Compound	Space group	Theory	Result
Y₂Ru₂Si	C2/c, #15	r2SCAN	ħω_p (intraband, unscreened) 2.20 eV; unscreened plasma energy (minimum over polarisation directions) 1.66 eV; first (lowest) plasmon energy 14.87 eV; solar absorptance of an opaque sample 44 %; luminous transmittance T_lum for a 10 nm thin film 21 %; hyperbolic window width 0.00 eV
La₂RuIn	Cmcm, #63	r2SCAN	5d orbital population per La atom (occupied states) 2.1; E_F-referenced center of mass of the occupied La 5d partial DOS -1.78 eV; 4f orbital population per La atom (occupied states) 0.2; E_F-referenced center of mass of the occupied La 4f partial DOS -1.51 eV; 4d orbital population per Ru atom (occupied states) 7.4; E_F-referenced center of mass of the occupied Ru 4d partial DOS -1.86 eV